Calculated properties

rhombohedral IrTe6I3 in R-3c was studied in r²SCAN+rVV10, where its largest phonon frequency in the Brillouin zone equals 179 cm⁻¹, its highest zone-centre LO frequency equals 179 cm⁻¹, its arithmetic mean of the phonon frequencies equals 104 cm⁻¹, its ΘD from the first moment of the phonon DOS equals 200 K, its widest phononic band gap equals 0 cm⁻¹ and its zero-point energy (ZPE) equals 19.4 meV per atom.

Within r²SCAN, a Be contact to Ga2AsSb(110) is found to have an interfacial energy of 1.60 J/m^2.

Within r²SCAN with spin–orbit coupling, CB electrons in tetragonal zirconium silicon telluride in P4/nmm (remark: The undoped crystal's own electrons and holes change the coefficient by 10 μV/K or more up to 10²¹ per cm³ at 300 K, up to 10²¹ at 600 K and up to 10²¹ at 900 K, and the second set's often at heavier doping and lower temperature too. Those values hang on the overlap, and on giving electrons and holes the same relaxation time. r2SCAN can close a real gap. HSE06 gives these bands no gap) is found to have a Seebeck coefficient at 600 K and a carrier concentration of 1e+18 cm⁻³ of -8 μV/K, a Seebeck coefficient at 600 K and a carrier concentration of 1e+19 cm⁻³ of -8 μV/K and a Seebeck coefficient at 600 K and a carrier concentration of 1e+20 cm⁻³ of -8 μV/K.

Within r²SCAN+rVV10 shifted to the HSE06 gap, monoclinic Cs2Sc2USe6 in C2/m is found to have a calculated absorption onset energy minus bandgap of 0.02 eV, an optical absorption edge at 10 μm⁻¹ (direct transitions only) of 3.68 eV, an optical absorption coefficient for vertical transitions at a wavelength of 589 nm of 0.00 per μm and a maximum theoretical PV efficiency for a 0.5-micrometer-thick absorber (direct absorption only) of 7.2 %.

tetragonal TiMnPt2 in I4/mmm was studied in GGA-PBEsol, where its net magnetic moment μ equals 0.81 μ_B/atom.

triclinic Cs4TcSiS6 in P1 was studied in r²SCAN+rVV10, where its net magnetic moment μ equals 0.00 μ_B/atom.

Within r²SCAN+rVV10, the (02-21) surface of C8H2Cu2O6 in R-3 (ending in O over 2 O (out of HCO2), HC (out of HCO2) and Cu, from the bulk band edges) is found to have a surface ionization potential (IP) of 6.41 eV.

Within r²SCAN, rhombohedral RbYS2 in R-3m (+3.6% shear strain between [11-20] and [0001]) is found to have an elastic strain energy of 3.097 meV per atom and a τ of 1.003 GPa.